First-principles data

According to Boltzmann transport in two models of scattering (r²SCAN's bands fitted to HSE06's, with spin-orbit coupling), WSi₂ (space group C222) has a two-signed Seebeck coefficient at 600 K of 71 μV/K.
According to r2SCAN, Ba5OS4 (space group I4) has a powder d of 2.50 pm/V, a largest d with pump and harmonic polarised alike of 6.13 pm/V and a Miller ratio of 0.065 pm/V.
At the r2SCAN level, Rh₁₃Ag₃In₁₄ (space group P4/mmm) shows a net moment of 0.0 μB per atom.
According to HISS, a (001) slab of VW₂Si₆ (space group C222) (d_slab = 12.9 Å) has a density of states within about 0.2 eV of the Fermi level of 0.245 states/eV per atom.
According to r²SCAN+rVV10, PdTe₂Se₄I₂ (space group P1̄) has a nearest neighbours (Se–Se) of 2.37 Å, a nearest neighbours (Pd–Te) of 2.57 Å and a nearest neighbours (Pd–I) of 2.64 Å.
At the r²SCAN+rVV10 level, polar orthorhombic hafnia-structured HfO₂(100) covered by Pt(111) (remark: this method failed a lab check: a work of adhesion's change between two substrates) shows a work of separation of 1.42 J/m², a work of adhesion (at most twice the metal's surface energy) of 1.42 J/m² and a contact angle of 109 degrees.
At the r2SCAN level, Zr₆CoZn (space group I4/mmm) shows an interband ε2 (3 eV) of 16 and an interband ε2 (5 eV) of 9.0.
According to r²SCAN+rVV10, BaAu2GeTe4 (space group I222) has a volume of 33 Å³ per atom.
At the r²SCAN+rVV10 shifted to the HSE06 gap level, C₈H₁₄O₄ (space group P2₁/c) shows a refractive index at long wavelengths of 1.58, an electronic permittivity of 2.50, a refractive index at 589 nm of 1.59, a birefringence at long wavelengths of 0.049, a birefringence at 589 nm of 0.051 and a Abbe number of 69.
At the r²SCAN+rVV10 level, orthorhombic NiSi(111) grown on rhombohedral KSmS₂(101̄4) shows a shortest distance across of 2.17 Å and an interface dipole of 0.98 eV.
According to r²SCAN with HSE06 band edges, crystalline Zr₃AlC₄/a-Al₂O₃, interfacial oxygen 2 nm⁻² (remark: a learned potential made the glass; doubtful) has a hole barrier of 4.829 eV.
According to r2SCAN, Y₆AsS₅ (space group C2/m) has an elastic constant (C46) of 32.9 GPa.
According to SCAN+rVV10, Sn₃PbO₈ (space group Pm) ((001) in-plane biaxial strain of -2%) has a theoretical smallest direct gap of 1.077 eV.
According to r²SCAN+rVV10, Cd₂(C₄O₄)(OH)₂ (space group Pbca) has a bulk modulus of 58 GPa.
At the HSE06 level, the P–As complex (P_C–As_Si) in 4H-SiC (space group P6₃mc) (remark: As_Si–P_C(+2) can rearrange into a lower defect) shows a metastable transition level above valence band (+2/+1) of 2.57 eV and a metastable transition level below conduction band (+2/+1) of 0.57 eV.
At the r²SCAN+D3(BJ) level, Sn₃Pt₂Se₁₀ (space group P3̄m1) (under biaxial strain of +2% in the (0001) plane, other dimensions fixed) shows a mean distance to the nearest neighbour of 2.653 Å, a shortest distance from Sn to its first shell of neighbours of 2.723 Å and a longest distance from Sn to its first shell of neighbours of 2.729 Å.
At the r²SCAN shifted to the HSE06 gap level, Sr₅ZrTi₄O₁₅ (space group R3̄m) shows an onset of direct absorption at 1 per μm of 3.93 eV, a theoretical onset above band gap of 0.41 eV, an onset of direct absorption at 10 per μm of 4.24 eV, a direct absorption at 589 nm of 0.00 per μm and an efficiency of an ideal solar cell 0.5 μm thick by direct absorption of 0.1 %.
At the r²SCAN shifted to the HSE06 gap level, BaCuF₆ (space group P1̄) shows a theoretical onset above band gap of 0.11 eV, an onset of direct absorption at 10 per μm of 2.60 eV, a direct absorption at 589 nm of 2.5 per μm and an efficiency of an ideal solar cell 0.5 μm thick by direct absorption of 15.8 %.
At the r²SCAN+rVV10 level, cubic MgPd(110) grown on monoclinic ZrS₃(001) shows a shortest distance across of 2.45 Å and an interface dipole of -0.626 eV.
According to r2SCAN, ν-DyBO₃ has a distance to the next valence band of 0.17 eV.
At the r2SCAN level, Mg₁₆Al₁₂P (space group R3m) shows a field gradient Vzz (P) of -6.52 ×10²¹ V/m² and a field gradient's asymmetry (P) of 0.00.
According to r2SCAN, GdMg₂Ni₉ (space group R3̄m) has a net moment of 0.3 μB per atom.
At the HSE06 level, SrCaAg2Cu2Si4 (space group C222) shows a volume of 18 Å³ per atom.
According to r²SCAN+rVV10, tetragonal Ta₅Ge₃(101) grown on hexagonal Pt₂Ge(112̄1) has a work of separation of 3.71 J/m², a shortest distance across of 2.53 Å and a contact potential of -1.25 eV.